Calculated properties

DFT-HSE06 gives Sc2ZnAl (P4/mmm) (biaxially strained by +3% in the (110) plane, cell otherwise fixed) a lowest q = 0 optical phonon frequency ν_opt (minus sign if imaginary) of 140.4 cm⁻¹.
DFT-r2SCAN gives AlB3P2As2 (Cmm2) (constrained to the AlB3P2Sb2 lattice) a lowest q = 0 optical phonon frequency ν_opt (minus sign if imaginary) of 157.8 cm⁻¹.